DFT results

rigid-ion Morse (force field) predicts that monoclinic ZrO2 [P21/c] (+2% uniaxial strain along [001], other dimensions held) has a strain energy Es of 3.500 meV/atom and a stress along the uniaxial loading direction (positive for tension) of 4.790 GPa.
PET-MAD-S 1.6 (machine-learned potential) gives rhombohedral germanium carbide (GeC) [R-3m] (+3% uniaxial strain parallel to [1-100]) a strain energy Es of 11.19 meV/atom and a stress along the uniaxial loading direction (positive for tension) of 9.454 GPa.
PET-OMat-S (machine-learned potential) predicts that hexagonal Sc₂Ta₂Al₃ [P6/mmm] ((0001) in-plane biaxial strain of -0.5%) has a strain energy Es of 0.774 meV/atom and a mean in-plane stress σ∥ (positive = tensile) of -1.364 GPa.
SevenNet-0 (machine-learned potential) predicts that hexagonal InGaO₃ (+0.5% uniaxial strain parallel to [0001]) has a strain energy Es of 0.161 meV/atom and a stress along the uniaxial loading direction (positive for tension) of 0.866 GPa.
DFT (PBEsol) predicts that tetragonal MgHg₄Te₅ [I-4m2] (shear strain of +1.5% between the [110] and [001] directions) has a strain energy Es of 0.444 meV/atom and a stress in shear of 0.278 GPa.
GFN1-xTB (tight binding) gives orthorhombic Sn₂GeSi₇ [Imm2] (shear strain of +4.5% between the [001] and [100] directions) a strain energy Es of 5.589 meV/atom and a stress in shear of 1.692 GPa.
PBEsol+D3 gives hexagonal lithium phosphide [P6₃/mmc] ((0001) in-plane biaxial strain of +1%) a strain energy Es of 1.137 meV/atom and a mean in-plane stress σ∥ (positive = tensile) of 1.281 GPa.
GFN1-xTB (tight binding) predicts that wurtzite silicon carbide ((0001) in-plane biaxial strain of -1.5%) has a strain energy Es of 8.014 meV/atom and a mean in-plane stress σ∥ (positive = tensile) of -7.726 GPa.
PET-OMAD-S (machine-learned potential) gives zinc blende beryllium sulfide [F-43m] (-3% uniaxial strain parallel to [111]) a strain energy Es of 7.692 meV/atom and a stress along the uniaxial loading direction (positive for tension) of -5.772 GPa.
EAM (force field) gives tetragonal Fe₂CoAu [P4/mmm] ((110) in-plane biaxial strain of -1.5%) a strain energy Es of 5.906 meV/atom and a mean in-plane stress σ∥ (positive = tensile) of -5.277 GPa.
DFT (PBEsol) gives trigonal YScAlN₃ [P3m1] (-3% biaxial strain parallel to (0001), zero out-of-plane strain) a strain energy Es of 34.56 meV/atom and a mean in-plane stress σ∥ (positive = tensile) of -17.17 GPa.
PET-OMat-S+D3(BJ) (machine-learned potential) predicts that trigonal BeZnSeTe [P3m1] ((0001) in-plane biaxial strain of -0.5%) has a strain energy Es of 0.513 meV/atom and a mean in-plane stress σ∥ (positive = tensile) of -0.738 GPa.